1. Nb2W2Mo3 (C2/m): r²SCAN free-carrier plasma frequency 6.77 eV, RMS Fermi velocity 7.89 ×10⁵ m/s, product of resistivity and mean free path 9.07 ×10⁻¹⁶ Ω m², minimum plasma frequency 6.41 eV, largest principal plasma frequency 7.16 eV, product of bulk resistivity and mean free path (ρ_0λ) along the optimal axis 8.29 ×10⁻¹⁶ Ω m²
2. GaPt2CaGe (No. 129): r²SCAN free-carrier plasma frequency 4.92 eV, RMS Fermi velocity 5.62 ×10⁵ m/s, product of resistivity and mean free path 12.0 ×10⁻¹⁶ Ω m², minimum plasma frequency 3.59 eV, largest principal plasma frequency 5.46 eV, product of bulk resistivity and mean free path (ρ_0λ) along the optimal axis 9.41 ×10⁻¹⁶ Ω m²
3. CaPdAu2Ga4 (R-3m): r²SCAN free-carrier plasma frequency 6.42 eV, RMS Fermi velocity 9.06 ×10⁵ m/s, product of resistivity and mean free path 11.4 ×10⁻¹⁶ Ω m², minimum plasma frequency 2.63 eV, largest principal plasma frequency 7.64 eV, product of bulk resistivity and mean free path (ρ_0λ) along the optimal axis 8.29 ×10⁻¹⁶ Ω m²
4. ZnPt9Ta2 (No. 123): r²SCAN free-carrier plasma frequency 1.98 eV, RMS Fermi velocity 5.69 ×10⁵ m/s, product of resistivity and mean free path 81.4 ×10⁻¹⁶ Ω m², minimum plasma frequency 1.93 eV, largest principal plasma frequency 2.08 eV, product of bulk resistivity and mean free path (ρ_0λ) along the optimal axis 69.6 ×10⁻¹⁶ Ω m²
5. CaSr2Ba3 (No. 65): r²SCAN free-carrier plasma frequency 1.49 eV, RMS Fermi velocity 2.22 ×10⁵ m/s, minimum plasma frequency 1.39 eV, largest principal plasma frequency 1.66 eV
6. In16Pt7Dy2 (No. 65): r²SCAN free-carrier plasma frequency 3.99 eV, RMS Fermi velocity 5.84 ×10⁵ m/s, product of resistivity and mean free path 19.8 ×10⁻¹⁶ Ω m², minimum plasma frequency 2.66 eV, largest principal plasma frequency 5.58 eV, product of bulk resistivity and mean free path (ρ_0λ) along the optimal axis 11.0 ×10⁻¹⁶ Ω m²
7. ScRuRhGe (F-43m): r²SCAN free-carrier plasma frequency 1.81 eV, RMS Fermi velocity 4.02 ×10⁵ m/s, product of resistivity and mean free path 71.8 ×10⁻¹⁶ Ω m²
8. Co8Ge2B3 (No. 59): r²SCAN free-carrier plasma frequency 1.91 eV, RMS Fermi velocity 1.78 ×10⁵ m/s, product of resistivity and mean free path 25.5 ×10⁻¹⁶ Ω m², minimum plasma frequency 1.10 eV, largest principal plasma frequency 2.70 eV, product of bulk resistivity and mean free path (ρ_0λ) along the optimal axis 13.0 ×10⁻¹⁶ Ω m²
9. In3SnBi4 (C2/m): r2SCAN+rVV10 free-carrier plasma frequency 5.68 eV, RMS Fermi velocity 8.72 ×10⁵ m/s, product of resistivity and mean free path 14.3 ×10⁻¹⁶ Ω m², minimum plasma frequency 4.54 eV, largest principal plasma frequency 6.18 eV, product of bulk resistivity and mean free path (ρ_0λ) along the optimal axis 12.3 ×10⁻¹⁶ Ω m²
10. Cu2IrLa2 (No. 12): r²SCAN free-carrier plasma frequency 2.62 eV, RMS Fermi velocity 2.98 ×10⁵ m/s, product of resistivity and mean free path 23.1 ×10⁻¹⁶ Ω m², minimum plasma frequency 2.31 eV, largest principal plasma frequency 2.93 eV, product of bulk resistivity and mean free path (ρ_0λ) along the optimal axis 19.0 ×10⁻¹⁶ Ω m²
11. TaB3 (No. 12): r²SCAN free-carrier plasma frequency 5.50 eV, RMS Fermi velocity 7.17 ×10⁵ m/s, product of resistivity and mean free path 12.5 ×10⁻¹⁶ Ω m², minimum plasma frequency 5.10 eV, largest principal plasma frequency 6.11 eV, product of bulk resistivity and mean free path (ρ_0λ) along the optimal axis 10.4 ×10⁻¹⁶ Ω m²
12. Au3IrSr6 (No. 14): r²SCAN free-carrier plasma frequency 1.50 eV, RMS Fermi velocity 2.72 ×10⁵ m/s, product of resistivity and mean free path 66.8 ×10⁻¹⁶ Ω m², minimum plasma frequency 1.06 eV, largest principal plasma frequency 2.00 eV, product of bulk resistivity and mean free path (ρ_0λ) along the optimal axis 42.0 ×10⁻¹⁶ Ω m²
13. SnGaPd2Ba (No. 129): r²SCAN free-carrier plasma frequency 4.12 eV, RMS Fermi velocity 4.93 ×10⁵ m/s, product of resistivity and mean free path 15.4 ×10⁻¹⁶ Ω m², minimum plasma frequency 3.23 eV, largest principal plasma frequency 4.50 eV, product of bulk resistivity and mean free path (ρ_0λ) along the optimal axis 12.5 ×10⁻¹⁶ Ω m²
14. Zn3Cu8Sr3 (No. 71): r²SCAN free-carrier plasma frequency 4.29 eV, RMS Fermi velocity 5.66 ×10⁵ m/s, product of resistivity and mean free path 16.5 ×10⁻¹⁶ Ω m², minimum plasma frequency 2.45 eV, largest principal plasma frequency 5.53 eV, product of bulk resistivity and mean free path (ρ_0λ) along the optimal axis 10.7 ×10⁻¹⁶ Ω m²
15. NbTaSn2Te4 (No. 187): r2SCAN+rVV10 free-carrier plasma frequency 3.43 eV, RMS Fermi velocity 4.90 ×10⁵ m/s, product of resistivity and mean free path 25.6 ×10⁻¹⁶ Ω m², minimum plasma frequency 1.67 eV, largest principal plasma frequency 4.03 eV, product of bulk resistivity and mean free path (ρ_0λ) along the optimal axis 19.8 ×10⁻¹⁶ Ω m²
16. Ga2ZnIr4Ni (No. 123): r²SCAN free-carrier plasma frequency 5.05 eV, RMS Fermi velocity 5.82 ×10⁵ m/s, product of resistivity and mean free path 14.1 ×10⁻¹⁶ Ω m², minimum plasma frequency 4.70 eV, largest principal plasma frequency 5.22 eV, product of bulk resistivity and mean free path (ρ_0λ) along the optimal axis 13.1 ×10⁻¹⁶ Ω m²
17. NiPtGeO6 (P-31c): r2SCAN+U free-carrier plasma frequency 1.70 eV, RMS Fermi velocity 2.05 ×10⁵ m/s, product of resistivity and mean free path 37.5 ×10⁻¹⁶ Ω m², minimum plasma frequency 1.51 eV, largest principal plasma frequency 2.04 eV, product of bulk resistivity and mean free path (ρ_0λ) along the optimal axis 25.7 ×10⁻¹⁶ Ω m²
18. WTe2I (No. 59): r2SCAN+rVV10 free-carrier plasma frequency 3.76 eV, RMS Fermi velocity 6.59 ×10⁵ m/s, product of resistivity and mean free path 29.7 ×10⁻¹⁶ Ω m², minimum plasma frequency 0.59 eV, largest principal plasma frequency 5.59 eV, product of bulk resistivity and mean free path (ρ_0λ) along the optimal axis 16.5 ×10⁻¹⁶ Ω m²
19. W2Nb4Ta3 (No. 12): r²SCAN free-carrier plasma frequency 6.73 eV, RMS Fermi velocity 5.42 ×10⁵ m/s, product of resistivity and mean free path 6.26 ×10⁻¹⁶ Ω m², minimum plasma frequency 5.93 eV, largest principal plasma frequency 7.79 eV, product of bulk resistivity and mean free path (ρ_0λ) along the optimal axis 4.59 ×10⁻¹⁶ Ω m²
20. AuPd4Co (No. 47): r²SCAN free-carrier plasma frequency 5.43 eV, RMS Fermi velocity 5.06 ×10⁵ m/s, product of resistivity and mean free path 10.6 ×10⁻¹⁶ Ω m², minimum plasma frequency 4.70 eV, largest principal plasma frequency 6.08 eV, product of bulk resistivity and mean free path (ρ_0λ) along the optimal axis 7.61 ×10⁻¹⁶ Ω m²
21. GaAg2Ca (No. 166): r²SCAN free-carrier plasma frequency 6.06 eV, RMS Fermi velocity 9.17 ×10⁵ m/s, product of resistivity and mean free path 13.0 ×10⁻¹⁶ Ω m², minimum plasma frequency 4.84 eV, largest principal plasma frequency 6.58 eV, product of bulk resistivity and mean free path (ρ_0λ) along the optimal axis 11.6 ×10⁻¹⁶ Ω m²
22. Al2AuY2 (No. 12): r²SCAN free-carrier plasma frequency 2.68 eV, RMS Fermi velocity 3.49 ×10⁵ m/s, product of resistivity and mean free path 25.6 ×10⁻¹⁶ Ω m², minimum plasma frequency 1.98 eV, largest principal plasma frequency 3.28 eV, product of bulk resistivity and mean free path (ρ_0λ) along the optimal axis 17.8 ×10⁻¹⁶ Ω m²
23. IrMgY2 (No. 123): r²SCAN free-carrier plasma frequency 4.24 eV, RMS Fermi velocity 4.90 ×10⁵ m/s, product of resistivity and mean free path 14.5 ×10⁻¹⁶ Ω m², minimum plasma frequency 3.24 eV, largest principal plasma frequency 4.66 eV, product of bulk resistivity and mean free path (ρ_0λ) along the optimal axis 12.9 ×10⁻¹⁶ Ω m²
24. Zn4Cu2Sr (No. 139): r²SCAN free-carrier plasma frequency 5.31 eV, RMS Fermi velocity 7.68 ×10⁵ m/s, product of resistivity and mean free path 14.0 ×10⁻¹⁶ Ω m², minimum plasma frequency 5.22 eV, largest principal plasma frequency 5.48 eV, product of bulk resistivity and mean free path (ρ_0λ) along the optimal axis 13.9 ×10⁻¹⁶ Ω m²